Computed values

When L10 TiRh is calculated with DFT-LDA, the Ti spin moment is 0.00 Bohr magnetons.